Calculated properties

tetragonal CrIr5RhPd (space group #123)
functional: DFT (PBEsol)
remark: doubtful
magnetic moment: 0.33 μB/formula unit

cubic Ta7MnFe8Sb7Te (space group #216)
functional: DFT (r2SCAN)
M_tot: 3.00 μB per formula unit